Crystal & Space group & Method & Remark & Result \\
\hline
ThFe2Si2 & I4/mmm & DFT-r2SCAN & - & unit cell volume 164.4 Å³; number of atoms in the cell 10 \\
Ag2ZnSiTe4 & I-4 & DFT-HSE06 & - & cell volume 481.0 Å³; number of atoms in the cell 16; volume per atom 30.06 Å³ \\
CaNiC2 & Amm2 & DFT-r2SCAN & - & volume of the unit cell (Z = 2) 99.60 Å³; volume per atom 12.45 Å³ \\
Ag2LiAsTe2Se2 & C2 & DFT-PBEsol & - & volume of the unit cell (16 atoms) 430.2 Å³; volume per atom 26.89 Å³ \\
BaB2C8 & Cm & DFT-HSE06 & - & conventional cell volume 588.3 Å³; number of atoms in the cell 44 \\
CuAsSe3 & P-31m & DFT-r2SCAN & - & unit cell volume (Z = 2) 237.3 Å³ \\
SrBaCu2As2 & P-3m1 & DFT-HSE06 & - & cell volume 143.5 Å³; number of formula units Z 1 \\
MnPtS4 & C2/m & r2SCAN+rVV10 & - & unit cell volume 225.6 Å³; number of atoms in the cell 12; volume per atom 18.80 Å³ \\
Sc2AlIn & Fm-3m & MS0 & - & unit-cell volume 335.8 Å³; number of formula units Z 4; volume per atom 20.99 Å³ \\
TiMnAs & P-62m & DFT-r2SCAN & doubtful & conventional cell volume 134.9 Å³; number of formula units Z 3 \\
BiNbO4 & I41/a & DFT-HSE06 & - & unit cell volume (24 atoms) 320.5 Å³ \\
LuTe & P-6m2 & OFR2 & - & cell volume V (Z = 1) 53.54 Å³; volume per atom 26.77 Å³ \\
Zn2TeSe & I-42d & DFT-r2SCAN & - & unit cell volume 408.2 Å³; number of formula units Z 4 \\
KNaGa2Te4 & I422 & DFT-PBEsol & - & unit cell volume 469.3 Å³; number of formula units Z 2 \\
Ru3Pt & Pm-3m & HSEsol & - & conventional cell volume (Z = 1) 53.51 Å³ \\
SrRu2O6 & P-31m & DFT-HSE06 & - & unit-cell volume 121.9 Å³; number of atoms in the cell 9; volume per atom 13.54 Å³ \\
LiBH4 & Cmc21 & DFT-PBEsol & - & conventional cell volume (24 atoms) 198.0 Å³; volume per atom 8.250 Å³ \\
GdAlO3 perovskite & Pnma & RPBE & - & volume of the unit cell (20 atoms) 218.6 Å³; volume per atom 10.93 Å³ \\
MnGa2Si3 & Cm & DFT-r2SCAN & - & unit cell volume (96 atoms) 1479 Å³ \\
ScZn10Al2 & Immm & r2SCAN+rVV10 & - & volume of the unit cell (26 atoms) 385.3 Å³; volume per atom 14.82 Å³ \\
Gd3FeCo & C2/m & PBE+U & - & cell volume (20 atoms) 476.2 Å³ \\
MgSe2O5 & C2/c & DFT-PBEsol & - & conventional cell volume (Z = 4) 423.5 Å³; volume per atom 13.23 Å³ \\
HfZrMoIr & P4mm & MACE-MPA-0 (machine-learned potential) & - & unit-cell volume 72.48 Å³; number of atoms in the cell 4; volume per atom 18.12 Å³ \\
SrAuAs & P-6m2 & DFT-PBEsol & - & unit cell volume 217.0 Å³; number of atoms in the cell 9 \\
Na4USe5 & I4/m & DFT-r2SCAN & - & unit cell volume 505.0 Å³; number of atoms in the cell 20; volume per atom 25.25 Å³ \\
CsK4F5 & C2/m & PBEsol+D3(BJ) & - & volume of the conventional unit cell 379.4 Å³; number of formula units Z 2 \\
Rb2YScSe2S2 & P2/m & DFT-r2SCAN & - & unit-cell volume (8 atoms) 220.6 Å³; volume per atom 27.57 Å³ \\
Ga5NP4 & I-4 & DFT-PBEsol & - & unit cell volume 359.3 Å³; number of formula units Z 2 \\
Sn2SSe & R-3m & DFT-r2SCAN & - & unit cell volume (hexagonal axes) 310.6 Å³; number of formula units Z 3 \\
La2MnNi4Ge3 & P-4m2 & DFT-r2SCAN & - & conventional cell volume 171.0 Å³; number of formula units Z 1 \\
Pb2SSe & P3m1 & PET-OMat-S (machine-learned potential) & - & cell volume 141.0 Å³; number of formula units Z 1 \\
TiPtSi2 & Pmn21 & SevenNet-l3i5 (machine-learned potential) & - & unit-cell volume 118.5 Å³; number of atoms in the cell 8 \\